{"compound": "LiGeF5", "space_group": "C2/c", "method": "HSE06", "calculated E_gap [eV]": 8.1}
{"compound": "AgCrSe2 (silver chromium diselenide)", "space_group": "P63/mmc, No. 194", "method": "r2SCAN", "average volume of silver atoms by Bader partitioning [Å³]": 27.4, "average volume of chromium atoms by Bader partitioning [Å³]": 10.6, "average volume of selenium atoms by Bader partitioning [Å³]": 26.6}